compound  space group  case  functional  result
Ba4PdP (barium palladium phosphide)  P2/m, No. 10  -  r²SCAN+rVV10  electrons per atom (filled shells, Ba 5p) 6.0; band centre from the Fermi level (filled shells, Ba 5p) -14.31 eV; electrons per atom (filled shells, Pd 4d) 9.7; band centre from the Fermi level (filled shells, Pd 4d) -3.01 eV; electrons per atom (filled shells, P 3p) 5.0; band centre from the Fermi level (filled shells, P 3p) -2.00 eV
K2UCl4F2  P-1  -  r²SCAN+U  field gradient Vzz (K) -0.94 ×10²¹ V/m²; field gradient's asymmetry (K) 0.79; quadrupole coupling size (K) 1.37 MHz; highest NQR line (K) 0.753 MHz; field gradient Vzz (F) 2.56 ×10²¹ V/m²; field gradient's asymmetry (F) 0.33
NiPm6Si2S14  P3, No. 143  -  DFT-r2SCAN  volume 21.8 Å³/atom
TiVPtS6 (titanium vanadium platinum sulfide)  Cm, No. 8  same cell size and shape as TiVPtSe6  r²SCAN+D3(BJ)  largest spin moment on one atom 1.251 μB
Sr7CaMn4Fe4O24  R3m  -  r²SCAN+U  mean Bader basin volume (Sr) 14.9 Å³; mean Bader basin volume (Ca) 11.8 Å³; mean Bader basin volume (Mn) 6.6 Å³; mean Bader basin volume (Fe) 6.6 Å³; mean Bader basin volume (O) 11.6 Å³
ScAu2Ge (scandium gold germanide)  Cmcm, No. 63  -  DFT-r2SCAN  wavelength (dip in reflectance) 510 nm; reflectance (dip in reflectance) 53 %
FrNa2TaO4 (francium sodium tantalum oxide)  I-42m, No. 121  -  DFT-PBEsol  lowest optical phonon at the zone centre (negative if imaginary) 72.71 cm⁻¹; mean electronic relative permittivity 3.036; long-wavelength refractive index (mean over directions) 1.742; birefringence (extraordinary less ordinary index) 0.009
TaAu intermetallic  P4/nmm, No. 129  under uniaxial strain of +2.4% in the [100] direction  DFT-HSE06  calculated band gap 0.00 eV